compound  space group  case  method  remark  result  measured
SnSi6C7  I-4m2  -  GGA-PBEsol  -  elastic stiffness coefficient c33 353.1 GPa; elastic stiffness coefficient c44 203.5 GPa; Hill-averaged Poisson ratio 0.189; estimated Vickers hardness (empirical correlation) 24.54 GPa; polycrystalline longitudinal sound velocity 10.31 km s⁻¹; transverse wave speed cT in a polycrystalline solid 6.381 km s⁻¹  -
potassium gadolinium tungstate  No. 15  for T = 300 K  r2SCAN meta-GGA  -  phononic part of the thermal conductivity 1.8 W/(m·K); lattice contribution to thermal conductivity in the isotopically pure limit 1.8 W/(m·K); lattice thermal conductivity at a crystallite size of 100 nm 1.6 W/(m·K); phononic thermal diffusivity 0.78 mm²/s; CV 2.35 MJ/(m³ K); heat-capacity-weighted anharmonic phonon linewidth as a percentage of frequency 5.6  thermal conductivity = 3.3 W/(m K) (298 K, undoped)
KH4MnO2Cl3  No. 2  O_i^{0}, 44-site supercell  PBEsol+DMFT  -  maximum long-time d-shell magnetic moment in the paramagnetic phase 4.870 Bohr magnetons; maximum equal-time d-shell moment 4.883 Bohr magnetons  -
GaIn3Sb4  No. 121  -  r2SCAN+rVV10  -  average on-site harmonic force constant for indium 113 N/m; average on-site harmonic force constant for gallium 118 N/m; average on-site harmonic force constant for antimony 136 N/m  -
YCuO2 (10-10) [P63/mmc]/Gd3BiO3 (001) [C2/m] heterostructure  -  -  r2SCAN+rVV10 with HSE06 band edges  4f levels left out  band offset VBM(YCuO2) − VBM(Gd3BiO3) -2.89 eV; band offset CBM(YCuO2) − CBM(Gd3BiO3) 0.42 eV  -
AgSnMnTe3  -  (001) film, about 9 Å thick (on the ordered crystal's own axes), with Se for the outermost Te  WC  -  maximum local spin moment 3.801 Bohr magnetons  -
TeSe2  No. 166  holes in the valence band  r2SCAN with spin–orbit coupling  The undoped crystal's own electrons and holes change the coefficient by 10 μV/K or more up to 10¹⁹ per cm³ at 300 K, up to 10²⁰ at 600 K and up to 10²⁰ at 900 K, and the second set's often at heavier doping and lower temperature too. Those values, of which some even have their sign reversed, hang on the gap, and on giving electrons and holes the same relaxation time. r2SCAN usually makes a gap too narrow. HSE06 gives these bands a gap of 0.21 eV  maximum S²σ/τ at room temperature 33 ×10¹⁰ W/(m K² s); maximum S²σ/τ at 600 K 65 ×10¹⁰ W/(m K² s); maximum S²σ/τ at 900 K 98 ×10¹⁰ W/(m K² s)  -
La2NiPtGa4Al8  I4/mmm  -  r2SCAN meta-GGA  -  density of states within about 0.4 eV of the Fermi energy 0.204 states/eV per atom; GH 62.94 GPa; Young's modulus E in the Hill approximation 155.9 GPa; elastic stiffness coefficient c11 168.0 GPa; elastic stiffness coefficient c12 70.08 GPa; elastic stiffness coefficient c13 61.65 GPa  -
VCeI6  No. 162  -  r2SCAN+U+rVV10  -  number of 5d electrons per cerium atom in filled states 2.2; number of 4f electrons per cerium atom in filled states 1.1; normalized first moment of the occupied Ce 4f projected density of states about the VBM -0.87 eV; number of 3d electrons per vanadium atom in filled states 3.7; normalized first moment of the occupied V 3d projected density of states about the VBM -0.91 eV; number of 5p electrons per iodine atom in filled states 5.2  -
In3Te4  R-3m  +6.75% shear strain between [11-20] and [0001]  rVV10  -  density of states within about 0.2 eV of the Fermi energy 0.276 states/eV per atom; strain energy 5.046 meV per atom; shear stress 0.713 GPa  -
zinc silicon arsenide  No. 160  -  PET-OMat-S (machine-learned potential)  -  lowest Γ-point phonon frequency excluding acoustic modes (imaginary reported as negative) 59.91 cm-1  -
KCe(SO4)2·H2O  P21/c  -  r2SCAN+U  -  electron DOS effective mass 42 m_e; effective DOS Nc (T = 300 K) 6.9e+21 cm^-3; energy separation to the next conduction band of the same spin 0.00 eV; energy separation to the opposite-spin conduction band minimum 0.88 eV; mh* (DOS) 22 m_e; effective valence band density of states (300 K) 2.6e+21 cm^-3  -
Sc4C2SbSe  No. 187  -  r2SCAN meta-GGA  -  computed SOC-corrected band gap 0.00 eV  -
Ga8Ag3Mg2  No. 12  -  r2SCAN meta-GGA  -  number of 4d electrons per silver atom in filled states 9.7; DOS-weighted average of E − EF over occupied Ag 4d states -5.38 eV; number of 4s electrons per gallium atom in filled states 1.3; DOS-weighted average of E − EF over occupied Ga 4s states -6.18 eV; number of 4p electrons per gallium atom in filled states 2.3; DOS-weighted average of E − EF over occupied Ga 4p states -3.55 eV  -
Zn2RhSr2  No. 12  -  r2SCAN meta-GGA  -  stiffness coefficient c44 21.4 GPa; stiffness coefficient c55 17.8 GPa; stiffness coefficient c66 18.3 GPa; stiffness coefficient c15 0.3 GPa; stiffness coefficient c25 5.9 GPa; stiffness coefficient c35 -3.1 GPa  -
PtSmGeBr7  No. 11  -  r2SCAN+rVV10  -  volume 31.3 Å³/atom  -